Br<sub>2</sub>Cl<sub>4</sub>Cs<sub>2</sub>Pt (I4/mmm) by r2SCAN+rVV10 → energy spacing of the two uppermost valence bands 0.00 eV
LaNO<sub>2</sub>Ti (P2<sub>1</sub>) by DFT-r2SCAN → energy spacing of the two uppermost valence bands 0.25 eV